First-principles data

## CuSn2As3 (Cc)
r2SCAN+rVV10 results
G: 33 GPa
modulus of elasticity: 84 GPa

## Cr3Rh4Ir (I4/mmm)
DFT (r2SCAN) results
G: 142 GPa
modulus of elasticity: 349 GPa
ν: 0.23
crystallographic density D_x: 11.6 g/cm3
K: 216 GPa
Ranganathan–Ostoja-Starzewski anisotropy index: 0.47

## In2Ge2Te (R-3m)
r2SCAN+rVV10 results
G: 12 GPa
modulus of elasticity: 33 GPa

## HfCuGaAl (Pmmm)
DFT (r2SCAN) results
G: 78.6 GPa
modulus of elasticity: 196 GPa
ν: 0.24
crystallographic density D_x: 8.96 g/cm3
K: 127 GPa
Ranganathan–Ostoja-Starzewski anisotropy index: 0.19

## Mn4Si (Pm-3m)
DFT (r2SCAN) results
G: 27 GPa
modulus of elasticity: 70 GPa

## Sc2NiAu (P4/mmm)
DFT (r2SCAN) results
G: 39.4 GPa
modulus of elasticity: 106 GPa
ν: 0.35
crystallographic density D_x: 8.20 g/cm3
K: 116 GPa
Ranganathan–Ostoja-Starzewski anisotropy index: 0.15

## Fe2IrGa (F-43m)
DFT (r2SCAN) results
G: 49 GPa

## Ba3Fe2TiO9 (P-3m1)
r2SCAN+U results
G: 74.1 GPa
modulus of elasticity: 189 GPa
ν: 0.27
crystallographic density D_x: 6.07 g/cm3
K: 138 GPa
Ranganathan–Ostoja-Starzewski anisotropy index: 0.24